First-principles data

rhombohedral CaSc$_3$Au$_4$ in R$\bar{3}$m was studied in r²SCAN, where its average Bader charge of Ca equals 1.37 e, its average Bader charge of Sc equals 1.65 e and its average Bader charge of Au equals -1.58 e.

Within r²SCAN, rhombohedral Mg$_4$Pd$_3$Ag in R$\bar{3}$m is found to have an average Bader charge of Mg of 1.58 e, an average Bader charge of Pd of -1.70 e and an average Bader charge of Ag of -1.22 e.

hexagonal HfTiB$_4$ in P6/mmm was studied in r²SCAN, where its average Bader charge of Hf equals 1.65 e, its average Bader charge of Ti equals 1.55 e and its average Bader charge of B equals -0.80 e.

Within r2SCAN+U, Ba2FeReO6 in I4/mmm is found to have an average Bader charge of Ba of 1.60 e, an average Bader charge of Fe of 1.52 e, an average Bader charge of Re of 2.78 e and an average Bader charge of O of -1.25 e.

cubic Ni$_5$S$_8$ in F$\bar{4}$3m was studied in r²SCAN, where its average Bader charge of Ni equals 0.70 e and its average Bader charge of S equals -0.44 e.

Within r²SCAN, tetragonal Fe$_3$Sn in I4/mmm is found to have an average Bader charge of Fe of 0.03 e and an average Bader charge of Sn of -0.10 e.

triclinic Rb$_2$Ag$_2$ZrSe$_3$S in P1 was studied in r2SCAN+rVV10, where its average Bader charge of Rb equals 0.82 e, its average Bader charge of Ag equals 0.21 e, its average Bader charge of Zr equals 1.88 e, its average Bader charge of Se equals -0.97 e and its average Bader charge of S equals -1.04 e.

triclinic K$_4$Eu$_2$UGe$_4$O$_{16}$ in P$\bar{1}$ was studied in r²SCAN, where its average Bader charge of K equals 0.87 e, its average Bader charge of Eu equals 2.17 e, its average Bader charge of U equals 3.04 e, its average Bader charge of Ge equals 2.43 e and its average Bader charge of O equals -1.29 e.

Ag2Te3 in Immm was studied in r2SCAN+rVV10, where its average Bader charge of Ag equals 0.15 e and its average Bader charge of Te equals -0.10 e.

Within r2SCAN+rVV10, orthorhombic MnAuSe$_2$ in Ibam is found to have an average Bader charge of Mn of 1.07 e, an average Bader charge of Au of -0.09 e and an average Bader charge of Se of -0.49 e.

Within r²SCAN, Heusler Rh2MnSn in Fm-3m is found to have an average Bader charge of Rh of -0.76 e, an average Bader charge of Mn of 0.86 e and an average Bader charge of Sn of 0.66 e.

Cu3Bi in Pm-3m was studied in r²SCAN, where its average Bader charge of Cu equals 0.01 e and its average Bader charge of Bi equals -0.03 e.

Within r2SCAN+rVV10, monoclinic Ba$_5$P$_2$ in C2/c is found to have an average Bader charge of Ba of 0.79 e and an average Bader charge of P of -1.94 e.

BaIrSn5 in P4/mmm was studied in r²SCAN, where its average Bader charge of Ba equals 1.11 e, its average Bader charge of Ir equals -1.24 e and its average Bader charge of Sn equals 0.02 e.

Within r²SCAN, rhombohedral Ba$_2$NdSbO$_6$ in R$\bar{3}$ is found to have an average Bader charge of Ba of 1.58 e, an average Bader charge of Nd of 2.18 e, an average Bader charge of Sb of 3.04 e and an average Bader charge of O of -1.40 e.

Within r²SCAN, orthorhombic Ca$_6$In$_5$ in Immm is found to have an average Bader charge of Ca of 1.30 e and an average Bader charge of In of -1.56 e.